DFT results

* BaCu6Ge2S8 (space group Pbcm): r²SCAN unit cell volume 1280 Å³, number of formula units Z 4